1. YRh2Si [P63/mmc]: r2SCAN meta-GGA conventional cell volume (24 atoms) 397.0 Å³
2. tetragonal PdF$_{4}$ [I4$_{1}$md, tetragonal]: GGA-PBEsol conventional cell volume 256.4 Å³, number of formula units Z 4, volume per atom 12.82 Å³
3. trigonal SrTh$_{2}$N$_{2}$F$_{4}$ [P-3m1, trigonal]: r2SCAN meta-GGA conventional cell volume 142.7 Å³, number of atoms in the cell 9, volume per atom 15.85 Å³
4. tetragonal Zr$_{2}$MnIr$_{2}$NiAl$_{2}$ [P-4m2, tetragonal]: HSE03 conventional cell volume (8 atoms) 119.6 Å³, volume per atom 14.95 Å³